Calculations on ordered Cd₀.₂Zn₀.₈Te₀.₈S₀.₂ [Imm2] with DD-RSH-CAM with spin-orbit coupling yield a calculated excess of the least direct gap over the band gap by DD-RSH-CAM of 0.00 eV.
With DD-RSH-CAM with spin-orbit coupling, we obtain for CdZn₂S₃ [Cmc2₁] a calculated excess of the least direct gap over the band gap by DD-RSH-CAM of 0.00 eV.
Calculations on BiAuO₂ [P2₁/m] with DD-RSH-CAM with spin-orbit coupling yield a calculated excess of the least direct gap over the band gap by DD-RSH-CAM of 0.61 eV.
Calculations on Ca₂SiO₄ [Fd-3m] with DD-RSH-CAM yield a calculated excess of the least direct gap over the band gap by DD-RSH-CAM of 0.41 eV.
With DD-RSH-CAM with spin-orbit coupling, we obtain for AlGeSe [R-3m] a calculated excess of the least direct gap over the band gap by DD-RSH-CAM of 0.13 eV.
Calculations on Sr₃Al₂N₄ [Pnna] with DD-RSH-CAM with spin-orbit coupling yield a calculated excess of the least direct gap over the band gap by DD-RSH-CAM of 0.07 eV.
Calculations on ordered Ge₀.₁₂₅Si₀.₈₇₅ [I2₁3] with DD-RSH-CAM with spin-orbit coupling yield a calculated excess of the least direct gap over the band gap by DD-RSH-CAM of 0.12 eV.
With DD-RSH-CAM with spin-orbit coupling, we obtain for Rb₃Na₂SiP₃ [Cmce] a calculated excess of the least direct gap over the band gap by DD-RSH-CAM of 0.19 eV.